{"compound": "CuSb₂", "space_group": "Pa3̄", "method": "r2SCAN+rVV10", "total magnetic moment per formula unit [Bohr magnetons]": 0.00}